Computed values

Compound & Space group & Theory & Remark & Result \\
\hline
CuCN & R3m & r2SCAN+D3(BJ)-ATM & doubtful: it relaxed to a cell whose proportions differ from the given one's by over 8% & volume of the unit cell (hexagonal axes, Z = 3) 137.7 Å³ \\
MoRuPt4Si6 & Pm & GGA-PBEsol & - & volume of the unit cell (12 atoms) 172.7 Å³; volume per atom 14.39 Å³ \\
Bi2O3 & P-3m1 & GGA-PBEsol & - & volume of the unit cell (Z = 1) 75.82 Å³ \\
Li3Co2O5 & P-1 & r2SCAN+U & - & volume of the unit cell (Z = 2) 159.6 Å³; volume per atom 7.980 Å³ \\
TiNb3CN3 & P3m1 & r²SCAN & - & volume of the unit cell (8 atoms) 85.92 Å³; volume per atom 10.74 Å³ \\
BaPtV2O8 & C2/m & r²SCAN & - & volume of the unit cell (24 atoms) 363.8 Å³ \\
RbAlSi & P6_3/mmc & GGA-PBEsol & - & volume of the unit cell 177.9 Å³; number of atoms in the cell 6 \\
CaMgFe2Ti4O12 & Immm & r2SCAN+U & - & volume of the unit cell 416.4 Å³; number of atoms in the cell 40 \\
Pt5Au & P4/mmm & HSE12 & - & volume of the unit cell 93.05 Å³; number of atoms in the cell 6 \\
Ba2OTe & P4/nmm & GGA-PBE & - & volume of the unit cell 261.5 Å³; number of formula units Z 2 \\
RuNbCN & R3m & r²SCAN & - & volume of the unit cell (hexagonal axes, 12 atoms) 128.8 Å³; volume per atom 10.74 Å³ \\
Sr2Pd2Zn & C2/c & r²SCAN & - & volume of the unit cell 480.1 Å³; number of formula units Z 4 \\